Within r²SCAN + SOC, Co₂NiGe (space group P4/mmm) is found to have a Co orbital moment for magnetization along the c axis of 0.055 μ_B and an orbital moment of Co for a-axis magnetisation of 0.053 μ_B.
Within r²SCAN + SOC, NbVO4 (space group P2/c) is found to have a V orbital magnetic moment (spin quantization axis along b) of -0.038 μ_B.
ZrFe4Pd (space group F-43m) was studied in r²SCAN + SOC, where its orbital moment of Zr for a-axis magnetisation equals -0.016 μ_B, its orbital moment of Fe for a-axis magnetisation equals 0.041 μ_B and its orbital moment of Pd for a-axis magnetisation equals 0.047 μ_B.
Within r²SCAN + SOC, VCrP₂ (space group Pmc2₁) is found to have a V orbital moment for magnetization along the c axis of -0.019 μ_B and an orbital moment of V for a-axis magnetisation of -0.014 μ_B.
Within r²SCAN + SOC, VWFe₄ (space group P3̄m1) is found to have a V orbital moment for magnetization along the c axis of -0.069 μ_B, a W orbital moment for magnetization along the c axis of -0.037 μ_B and an orbital moment of V for a-axis magnetisation of -0.095 μ_B.
Within r²SCAN + SOC, Ta6MnFe5 (space group Immm) is found to have a Mn orbital magnetic moment (spin quantization axis along b) of 0.004 μ_B and a Mn orbital moment for magnetization along the c axis of 0.011 μ_B.
Within r²SCAN + SOC, Ni₂MnGa (space group I4/mmm) is found to have a Ni orbital moment for magnetization along the c axis of 0.035 μ_B and an orbital moment of Ni for a-axis magnetisation of 0.024 μ_B.
Within r²SCAN + SOC, Zr2FeZn (space group P4/mmm) is found to have a Fe orbital moment for magnetization along the c axis of 0.039 μ_B.
Nb₆FeAl (space group Pm3̄) was studied in r²SCAN + SOC, where its orbital moment of Fe for a-axis magnetisation equals 0.048 μ_B.
Within r²SCAN + SOC, V₂MoMnB₄ (space group Pmm2) is found to have an orbital moment of Mo for a-axis magnetisation of -0.002 μ_B and a Mo orbital moment for magnetization along the c axis of -0.002 μ_B.
Nb₂Co₂In (space group Cmmm) was studied in r²SCAN + SOC, where its Nb orbital moment for magnetization along the c axis equals 0.000 μ_B, its Co orbital moment for magnetization along the c axis equals 0.051 μ_B and its orbital moment of Co for a-axis magnetisation equals 0.051 μ_B.